Simulation summary

formula  symmetry  functional  unit cell volume (16 atoms) [Å³]
MgRhY2  Fm-3m, no. 225  r2SCAN  365.0